{"compound": "Sc2BeSi", "space_group": "P21/m", "method": "DFT-r2SCAN", "maximum magnetic moment on an individual atom [Bohr magnetons]": 0.14, "magnetisation μ_0M [T]": 0.09, "absolute value of the spin polarization at E_F [%]": 20, "lowest energy among non-FM spin configurations, referenced to FM [meV per magnetic atom]": 8}
{"compound": "Cd16TcSi15N32", "space_group": "P1", "method": "DFT-r2SCAN", "remark": "the magnetic order is undecided", "maximum magnetic moment on an individual atom [Bohr magnetons]": 0.50, "magnetisation μ_0M [T]": 0.02, "lowest energy among non-FM spin configurations, referenced to FM [meV per magnetic atom]": 0.0}